* Sr<sub>3</sub>Al<sub>3</sub>N<sub>5</sub> [P-1]: r²SCAN electronic dielectric constant 4.89, ε<sub>ionic</sub> 10.1, refractive index 2.21, optical birefringence 0.063, electronic zero-frequency reflectivity R(0) 0.142, α<sub>e</sub> 21.7 Å³ per formula unit
* Mg<sub>6</sub>Sn<sub>5</sub>Bi [Immm], (001) surface plane, 14.5 Å slab: PBEsol electronic DOS in a window of about ±0.2 eV centered on the Fermi energy 0.440 states/eV per atom